Task: estimate the r²SCAN+rVV10 result for schiavinatoite (BNbO₄).
Answer: unit cell volume 211.7 Å³ and number of formula units Z 4